Calculations on tetragonal Mg$_2$As [No. 139] with r²SCAN yield an ε$_1$ at 633 nm of 23 and an ε$_2$ at 633 nm of 12.